DFT results

According to r2SCAN+U, Mg4V3O7 (I4/mmm) has a unit cell volume (Z = 2) of 271.6 Å³.
At the r²SCAN level, Cu4In4Te3SeS4 (P1) shows a cell volume V of 397.0 Å³ and a number of formula units Z of 1.